First-principles data

DFT-PBEsol run on AgGaY2 (No. 123) finished: cell volume V (Z = 1) = 89.97 Å³
PBE+D3(BJ) run on ClRe3S4 (No. 2) finished: unit-cell volume = 320.2 Å³, number of formula units Z = 2
DFT (r2SCAN) run on Ac3Mg2O9V (No. 164) finished: unit cell volume (15 atoms) = 186.0 Å³
DFT (r2SCAN) run on Pb4Pt (No. 125) finished: unit cell volume (10 atoms) = 275.7 Å³, volume per atom = 27.57 Å³
AM05 run on LaAl2Ge2 (P-3m1) finished: volume of the conventional unit cell (Z = 1) = 109.9 Å³
r2SCAN+D3(BJ) run on AuBS2 (No. 122) finished: unit cell volume = 252.5 Å³, number of formula units Z = 4
DFT (r2SCAN) run on La5PdTe4 (I4/m) finished: unit cell volume (Z = 2) = 665.4 Å³
HSE06+D3 run on (C2H5ON)(As4O6) (No. 2) finished: unit cell volume = 521.4 Å³, number of atoms in the cell = 38